DFT-PBEsol run on Be3Hg5S6Se2 (P3m1, #156) finished: unit cell volume (16 atoms) = 345.1 Å³
PET-OMat-S (machine-learned potential) run on intermetallic Y2Mn3CoPb4 (P-4m2, #115) (remark: not the ground state) finished: unit cell volume = 229.0 Å³, number of atoms in the cell = 10
r2SCAN+D4 run on Nb2NSe2 (P-3m1, #164) finished: unit cell volume (Z = 1) = 87.35 Å³
DFT-PBEsol run on lanthanum zinc platinum oxide (La2ZnPtO6) (R-3, #148) finished: unit cell volume (hexagonal axes, Z = 3) = 369.9 Å³